First-principles data

| formula | symmetry | case | theory | remark | result |
|---|---|---|---|---|---|
| InPSe3S | P1, #1 | mobile electrons | r2SCAN with spin–orbit coupling | - | thermopower at room temperature for a doping level of 1e+18 cm⁻³ -483 uV/K; thermopower at room temperature for a doping level of 1e+19 cm⁻³ -288 uV/K; thermopower at room temperature for a doping level of 1e+20 cm⁻³ -116 uV/K; thermopower at room temperature for a doping level of 1e+21 cm⁻³ -41 uV/K |
| Ga$_2$Al$_2$As$_2$O$_9$ | Pbam | holes | HSE06 with spin–orbit coupling | - | thermopower at room temperature for a doping level of 1e+18 cm⁻³ 747 uV/K; thermopower at room temperature for a doping level of 1e+19 cm⁻³ 549 uV/K; thermopower at room temperature for a doping level of 1e+20 cm⁻³ 354 uV/K; thermopower at room temperature for a doping level of 1e+21 cm⁻³ 179 uV/K |
| NaSmSe$_2$ | R$\bar{3}$m | mobile electrons | r2SCAN with spin–orbit coupling | - | thermopower at room temperature for a doping level of 1e+18 cm⁻³ -522 uV/K; thermopower at room temperature for a doping level of 1e+19 cm⁻³ -326 uV/K; thermopower at room temperature for a doping level of 1e+20 cm⁻³ -146 uV/K; thermopower at room temperature for a doping level of 1e+21 cm⁻³ -40 uV/K |
| lithium ethanethiolate | P2$_1$/c | holes | r2SCAN with spin–orbit coupling | - | thermopower at room temperature for a doping level of 1e+18 cm⁻³ 753 uV/K; thermopower at room temperature for a doping level of 1e+19 cm⁻³ 554 uV/K; thermopower at room temperature for a doping level of 1e+20 cm⁻³ 356 uV/K; thermopower at room temperature for a doping level of 1e+21 cm⁻³ 158 uV/K |
| strontium nitrate | Pa$\bar{3}$ | holes | HSE06 with spin–orbit coupling | The holes are so heavy that they may hop rather than move in bands, which the calculation assumes | thermopower at room temperature for a doping level of 1e+18 cm⁻³ 798 uV/K; thermopower at room temperature for a doping level of 1e+19 cm⁻³ 599 uV/K; thermopower at room temperature for a doping level of 1e+20 cm⁻³ 400 uV/K; thermopower at room temperature for a doping level of 1e+21 cm⁻³ 199 uV/K |
| Y$_3$In$_3$ZrSe$_8$ | R$\bar{3}$m | holes | r2SCAN with spin–orbit coupling | The undoped crystal's own electrons and holes change the coefficient by 10 μV/K or more up to 10¹⁸ per cm³ at 300 K, up to 10¹⁹ at 600 K and up to 10¹⁹ at 900 K, and the second set's often at heavier doping and lower temperature too. Those values hang on the gap, and on giving electrons and holes the same relaxation time. r2SCAN usually makes a gap too narrow. HSE06 gives these bands a gap of 0.48 eV | thermopower at room temperature for a doping level of 1e+18 cm⁻³ 307 uV/K; thermopower at room temperature for a doping level of 1e+19 cm⁻³ 143 uV/K; thermopower at room temperature for a doping level of 1e+20 cm⁻³ 40 uV/K |
| GaRhF$_6$ | R$\bar{3}$ | mobile electrons | HSE06 with spin–orbit coupling | - | thermopower at room temperature for a doping level of 1e+18 cm⁻³ -694 uV/K; thermopower at room temperature for a doping level of 1e+19 cm⁻³ -495 uV/K; thermopower at room temperature for a doping level of 1e+20 cm⁻³ -300 uV/K; thermopower at room temperature for a doping level of 1e+21 cm⁻³ -123 uV/K |
| Mg$_3$CdO$_4$ | Pmmm | holes | HSE06 with spin–orbit coupling | - | thermopower at room temperature for a doping level of 1e+18 cm⁻³ 596 uV/K; thermopower at room temperature for a doping level of 1e+19 cm⁻³ 398 uV/K; thermopower at room temperature for a doping level of 1e+20 cm⁻³ 204 uV/K; thermopower at room temperature for a doping level of 1e+21 cm⁻³ 54 uV/K |
| palmierite-type Ba$_3$Nb$_2$O$_8$ | - | holes | HSE06 with spin–orbit coupling | - | thermopower at room temperature for a doping level of 1e+18 cm⁻³ 789 uV/K; thermopower at room temperature for a doping level of 1e+19 cm⁻³ 590 uV/K; thermopower at room temperature for a doping level of 1e+20 cm⁻³ 392 uV/K; thermopower at room temperature for a doping level of 1e+21 cm⁻³ 194 uV/K |
| α-titanium nitride iodide | - | holes | HSE06 with spin–orbit coupling | - | thermopower at room temperature for a doping level of 1e+18 cm⁻³ 380 uV/K; thermopower at room temperature for a doping level of 1e+19 cm⁻³ 193 uV/K; thermopower at room temperature for a doping level of 1e+20 cm⁻³ 70 uV/K; thermopower at room temperature for a doping level of 1e+21 cm⁻³ 54 uV/K |
| Ga$_4$SnO$_7$ | Pmn2$_1$ | mobile electrons | HSE06 with spin–orbit coupling | - | thermopower at room temperature for a doping level of 1e+18 cm⁻³ -460 uV/K; thermopower at room temperature for a doping level of 1e+19 cm⁻³ -265 uV/K; thermopower at room temperature for a doping level of 1e+20 cm⁻³ -97 uV/K; thermopower at room temperature for a doping level of 1e+21 cm⁻³ -23 uV/K |